crystal & symmetry & case & theory & result \\
\hline
Ba2SrIn2As4 & C2/m & holes & HSE06 with spin–orbit coupling & Seebeck coefficient S at T = 300 K and doping concentration 1e+18 cm⁻³ 502 μV/K; Seebeck coefficient S at T = 300 K and doping concentration 1e+19 cm⁻³ 305 μV/K; Seebeck coefficient S at T = 300 K and doping concentration 1e+20 cm⁻³ 122 μV/K; Seebeck coefficient S at T = 300 K and doping concentration 1e+21 cm⁻³ 44 μV/K \\
AlSiO$_{3}$ & P$\bar{3}$1m & conduction electrons & HSE06 with spin–orbit coupling & peak relaxation-time-normalized power factor at 300 K 36 ×10¹⁰ W/(m K² s); peak relaxation-time-normalized power factor at 600 K 51 ×10¹⁰ W/(m K² s); peak relaxation-time-normalized power factor at 900 K 57 ×10¹⁰ W/(m K² s) \\
Fr2RbInF6 & Fm-3m & - & r2SCAN with spin–orbit coupling & valence-band spin splitting Δ$_{v}$ 0.00 meV; linear-in-k valence-band spin-splitting parameter 0.00 eV Å; spin-orbit-induced spin splitting in the conduction band 0.00 meV; SOC-induced spin-splitting parameter α (conduction band) 0.00 eV Å \\
CuBSeS & Cc & - & DFT (r2SCAN) & elastic modulus c$_{44}$ 78.6 GPa; elastic modulus c$_{55}$ 77.4 GPa; elastic modulus c$_{66}$ 45.6 GPa; elastic modulus c$_{15}$ -7.2 GPa; elastic modulus c$_{25}$ 4.9 GPa; elastic modulus c$_{35}$ -2.5 GPa \\
β-HgB$_{4}$O$_{7}$ & - & - & DFT (r2SCAN) & one-dimensional rms displacement of Hg atoms at 298 K 0.089 Å; one-dimensional rms displacement of B atoms at 298 K 0.061 Å; one-dimensional rms displacement of O atoms at 298 K 0.067 Å \\
VTaO$_{5}$ & Pnma & neutral missing oxygen atom (Va$_{O}$), site 4a at 0 0 0, O-rich & DFT (r2SCAN) & energy of formation with atoms fixed at their unrelaxed positions 6.81 eV; change in total magnetization 0.0 μ_B \\
Pt2RhO6 & C2/m & - & hybrid DFT (HSE06) & calculated VBM–CBM gap 1.14 eV \\
Co$_{5}$La & Imma & - & DFT (r2SCAN) & La 5d PDOS at E$_{F}$ (states/eV/La atom) 0.39; La 4f PDOS at E$_{F}$ (states/eV/La atom) 0.081; Co 3d PDOS at E$_{F}$ (states/eV/Co atom) 0.73 \\